CdV2Se4 (space group C2/m) (on the lattice of MgV2Se4) was studied in PBEsol+DMFT, where its electronic heat capacity coefficient equals 23.331 mJ/(mol K²).